Cs3Cu8Se6 (C2/m, no. 12)
functional: r2SCAN meta-GGA
closest Cu–Se contact distance: 2.36 angstrom
closest Cs–Se contact distance: 3.55 angstrom